First-principles data

Compound, Space group, System, Method, Remark, Result
KBi2CuS4 (potassium bismuth copper sulfide), "Cmc2_1, #36", -, r2SCAN with HSE06 band edges, only lower bounds, p type limit above valence band 0.58 eV; n type limit below conduction band 0.38 eV
ZrNiGe (zirconium nickel germanide), "Pnma, #62", holes, r2SCAN with spin–orbit coupling, "The undoped crystal's own electrons and holes change the coefficient by 10 μV/K or more up to 10²¹ per cm³ at 300 K, up to 10²¹ at 600 K and up to 10²¹ at 900 K, and the second set's often at heavier doping and lower temperature too. Those values, of which some even have their sign reversed, hang on the overlap, and on giving electrons and holes the same relaxation time. HSE06 gives these bands no gap", Seebeck coefficient at 300 K (doping 1e+18 per cm³) -42 μV/K; Seebeck coefficient at 300 K (doping 1e+19 per cm³) -41 μV/K; Seebeck coefficient at 300 K (doping 1e+20 per cm³) -35 μV/K; Seebeck coefficient at 300 K (doping 1e+21 per cm³) 29 μV/K